With DFT (r2SCAN), we obtain for the (100) surface of Ba3SiCl2 (space group Immm) (11.7 Å film) a surface formation energy of 0.58 J m-2.
With DFT (r2SCAN), we obtain for Sc7C2Sb3 (space group Cmmm) a density ρ of 5.00 g cm⁻³.
Calculations on hole carriers in Tl₂CdSnTe₄ (space group No. 121) with r2SCAN + SOC (remark: The undoped crystal's own electrons and holes change the coefficient by 10 μV/K or more up to 10¹⁸ per cm³ at 600 K and up to 10¹⁹ at 900 K, and the second set's often at heavier doping and lower temperature too. Those values, of which some even have their sign reversed, hang on the gap, and on giving electrons and holes the same relaxation time. r2SCAN usually makes a gap too narrow. HSE06 gives these bands a gap of 0.68 eV) yield a highest power factor normalised by the relaxation time at room temperature of 3.4 ×10¹⁰ W/(m K² s), a highest power factor normalised by the relaxation time at 600 K of 9.1 ×10¹⁰ W/(m K² s) and a highest power factor normalised by the relaxation time at 900 K of 17 ×10¹⁰ W/(m K² s).
With DFT (r2SCAN), we obtain for RbBF₄ (space group No. 62) an effective electron mass in the b direction of 0.56 m0, an electron effective mass along [001] of 0.58 m0 and an a-axis electron effective mass of 0.59 m0.
With HSE06 + SOC, we obtain for electrons in the conduction band of Ca₃Ga₄O₉ (space group No. 35) a Seebeck coefficient S at T = 600 K and doping concentration 1e+18 cm⁻³ of -460 μV K⁻¹, a Seebeck coefficient S at T = 600 K and doping concentration 1e+19 cm⁻³ of -266 μV K⁻¹ and a Seebeck coefficient S at T = 600 K and doping concentration 1e+20 cm⁻³ of -102 μV K⁻¹.
With r2SCAN + SOC, we obtain for Sr₄MnTi₃O₁₂ (space group No. 229) a magnetic anisotropy constant K of 0.0031 MJ/m³ and a magnetic anisotropy energy (MAE) of 0.0046 meV per magnetic atom.
Calculations on NaInWF₆ (space group No. 163) with r2SCAN+U yield a net magnetic moment μ of 0.22 Bohr magnetons per atom.
With DFT (r2SCAN), we obtain for Zr3Cu (space group P4/mmm) a bulk resistivity times mean free path along the axis where the product is largest of 25.5 ×10⁻¹⁶ Ω m².
With DFT (r2SCAN), we obtain for Ga₂AlTe₃ (space group No. 12) a density ρ of 4.66 g cm⁻³, a formation energy ΔEcp relative to the most competing phases of -1 meV atom⁻¹ and a cohesive energy of 3.14 eV atom⁻¹.
With hybrid DFT (HSE06), we obtain for As₂SeS₂ (space group No. 166) a computed bandgap energy of 1.20 eV. As measured, As2SeS2 (amorphous) has an optical gap of 1.79 eV (298 K, photon energy where absorption coefficient is about 8 cm-1, optical transmission).
Calculations on ScFeSi (space group No. 139) with r2SCAN + SOC yield a spin magnetisation of 0.51 T.
Calculations on Fe₂PtGe (space group No. 123) with r2SCAN + SOC yield a μ_orb of Pt (spins ∥ c) of -0.001 μB and a Pt orbital moment for magnetization along the a axis of 0.040 μB.